Dy$_{4}$Sb$_{3}$ in I-43d was studied in r2SCAN, where its superconducting transition temperature for μ* = 0.10 without 4f moments equals 2.1 K and its superconducting transition temperature for μ* = 0.16 without 4f moments equals 0.81 K.